DFT results

Formula	Space group	Case	Theory	Remark	Result
Ba2B2O5	P-1	-	DFT-r2SCAN	-	C24 -5.2 GPa; C25 -0.6 GPa; C26 19.8 GPa; C34 -25.8 GPa; C35 7.7 GPa; C36 6.3 GPa
BaZnO2	Cmcm	holes	r2SCAN+SOC	-	Seebeck coefficient S at T = 900 K and doping concentration 1e+18 cm⁻³ 789 μV/K; Seebeck coefficient S at T = 900 K and doping concentration 1e+19 cm⁻³ 591 μV/K; Seebeck coefficient S at T = 900 K and doping concentration 1e+20 cm⁻³ 393 μV/K; Seebeck coefficient S at T = 900 K and doping concentration 1e+21 cm⁻³ 203 μV/K
PdCo₅S₈	No. 216	-	DFT-r2SCAN	-	formation enthalpy -0.49 eV per atom
Pmmn TaNi3(010) on I-42m Cu2CdGeTe4(001)	-	-	r2SCAN+rVV10 with HSE06 band edges	this method failed a lab check: a barrier's change between two metals on one substrate	ΦBn 0.18 eV; ΦBp 0.35 eV
cubic CoSi (100)/hexagonal Sr (0001) stack	-	-	r2SCAN+rVV10	-	work of separation 2.13 J m⁻²; shortest film–substrate distance 2.82 Å; ΔΦ (CoSi relative to Sr) 1.82 eV
C₄H₁₄CdCl₄N₂	No. 14	-	r2SCAN+rVV10	-	valence-band density-of-states effective mass 5.0 mₑ; effective density of states in the valence band at 300 K 2.8e+20 per cm³; splitting of the top two valence bands 0.00 eV
La2PtCuGe2	P-6m2	-	DFT-r2SCAN	-	mean Bader atomic volume of lanthanum 22.2 Å³; mean Bader atomic volume of platinum 25.8 Å³; mean Bader atomic volume of copper 18.6 Å³; mean Bader atomic volume of germanium 23.6 Å³
TaHfLaO₆	No. 163	conduction-band electrons	r2SCAN+SOC	-	Seebeck coefficient S at T = 300 K and doping concentration 1e+18 cm⁻³ -736 μV/K; Seebeck coefficient S at T = 300 K and doping concentration 1e+19 cm⁻³ -538 μV/K; Seebeck coefficient S at T = 300 K and doping concentration 1e+20 cm⁻³ -342 μV/K; Seebeck coefficient S at T = 300 K and doping concentration 1e+21 cm⁻³ -160 μV/K
RbNi2S3	R-3m	-	DFT-r2SCAN	-	EFG Vzz (Rb) -3.84 ×10²¹ V/m²; rubidium electric field gradient (EFG) asymmetry parameter 0.00; abs(CQ) for Rb 12.4 MHz; highest Rb NQR frequency 6.20 MHz; EFG Vzz (S) -3.92 ×10²¹ V/m²; sulfur electric field gradient (EFG) asymmetry parameter 0.60
Cu₂Ba₂SeSF₂	No. 99	-	DFT-r2SCAN	-	C11 112 GPa; C12 32.3 GPa; C13 49.3 GPa; C33 85.1 GPa; C44 31.2 GPa; C66 20.5 GPa
SnMnAg₂Cl₆	No. 148	-	r2SCAN+U+rVV10	-	net magnetic moment μ 0.00 μ_B/atom
PuCd₂Cs₃Cl₉	No. 164	-	DFT-HSE06	-	computed bandgap 0.00 eV